DFT results

We ran PET-OMat-S (machine-learned potential) on NaCl-type neptunium monotelluride and found that its conventional cell volume (Z = 4) is 241.7 Å³.
We ran r2SCAN on BaCuP (space group P63/mmc) and found that its conventional cell volume is 140.0 Å³ and its number of atoms in the cell is 6.
When Ta<sub>2</sub>Mo<sub>2</sub>C<sub>3</sub> (space group C2/m, No. 12) is calculated with r2SCAN, the conventional cell volume (14 atoms) is 166.9 Å³.
We ran r2SCAN on Li<sub>2</sub>Ba<sub>2</sub>TcO<sub>6</sub> (space group R-3m, No. 166) and found that its conventional cell volume (hexagonal axes) is 433.6 Å³ and its number of formula units Z is 3.
When PbCdS<sub>2</sub> (space group Pmn2<sub>1</sub>, No. 31) is calculated with PBE, the conventional cell volume (8 atoms) is 217.6 Å³.
When CuNiMn<sub>4</sub>O<sub>8</sub> (space group F-43m, No. 216) is calculated with CHGNet 0.3.0 (machine-learned potential), the conventional cell volume (56 atoms) is 616.5 Å³ and the volume per atom is 11.01 Å³.
We ran r2SCAN on SrRuTeO6 (space group P312) and found that its conventional cell volume is 127.7 Å³, its number of formula units Z is 1 and its volume per atom is 14.18 Å³.
We ran PBEsol on LaAgOSe (space group P3m1, No. 156) and found that its conventional cell volume is 91.39 Å³ and its number of atoms in the cell is 4.